compound, functional, average QTAIM charge of Ta [e], average QTAIM charge of Se [e]
4Hb-TaSe₂, r2SCAN+rVV10, 1.67, -0.84